Simulation summary

At the PBEsol level, V4C [I41/amd] shows a unit cell volume (20 atoms) of 231.3 Å³.
According to PBE, rock-salt titanium carbide [Fm-3m, cubic] has a volume of the conventional unit cell (8 atoms) of 81.30 Å³.